Computed values

DFT-r2SCAN gives AuCu3-type Ga3Lu a volume of the unit cell of 72.07 Å³ and a number of formula units Z of 1.

DFT-PBEsol predicts that In3Al2As2Sb3 (R3m) has a volume of the unit cell (hexagonal axes) of 890.6 Å³ and a number of formula units Z of 3.

DFT-r2SCAN gives tetragonal Bi4Au4Ca (I4/m, #87) a volume of the unit cell of 485.6 Å³ and a number of atoms in the cell of 18.

DFT-r2SCAN gives orthorhombic SnCa (Cmcm, #63) a unit cell volume (8 atoms) of 243.3 Å³.